{"formula": "lanthanum yttrium scandium oxide La3YSc4O12", "sg": "No. 6", "case": "conduction electrons", "xc": "HSE06 with spin–orbit coupling", "Seebeck coefficient at 900 K (doping 1e+18 per cm³) [μV/K]": -726, "Seebeck coefficient at 900 K (doping 1e+19 per cm³) [μV/K]": -528, "Seebeck coefficient at 900 K (doping 1e+20 per cm³) [μV/K]": -332, "Seebeck coefficient at 900 K (doping 1e+21 per cm³) [μV/K]": -155}
{"formula": "Ti3GeN2", "sg": "P63/mmc", "xc": "r²SCAN", "volume [Å³ per atom]": 12}
{"formula": "W2MoSe2S4", "sg": "P3m1", "xc": "HSE06", "calculated band gap [eV]": 1.0}
{"formula": "intermetallic LaFe6Al6", "sg": "No. 71", "xc": "r²SCAN", "resistivity times mean free path along worst axis [×10⁻¹⁶ Ω m²]": 28.2, "spin polarisation of current [%]": 48}
{"formula": "gadolinium iridium bromide Gd11Ir3Br15", "sg": "No. 176", "xc": "r2SCAN+rVV10", "volume [Å³ per atom]": 31}
{"formula": "strontium lutetium copper sulfide SrLuCuS3", "sg": "No. 63", "xc": "PET-OMAD-S (machine-learned potential)", "shear modulus (Hill average) [GPa]": 21.94, "Young's modulus (Hill average) [GPa]": 58.30, "Poisson's ratio (Hill average)": 0.329, "longitudinal speed of sound in a polycrystal [km/s]": 3.875, "transverse speed of sound in a polycrystal [km/s]": 1.956, "elastic Debye temperature [K]": 239.0}
{"formula": "Ti6ZnTe2", "sg": "P-62m", "xc": "SG4", "volume [Å³ per atom]": 17}
{"formula": "ML MoTe2 supported on Al(111)", "xc": "r2SCAN+rVV10", "unrelaxed work of separation [J/m²]": 0.424, "spacing [Å]": 3.26, "work function of the contact [eV]": 4.04}